According to DFT (r2SCAN), LaNiPtSn2 (P2_1/m) has an average partial charge on lanthanum by Bader partitioning of 1.60 e, an average partial charge on nickel by Bader partitioning of -0.56 e, an average partial charge on platinum by Bader partitioning of -1.51 e and an average partial charge on tin by Bader partitioning of 0.24 e.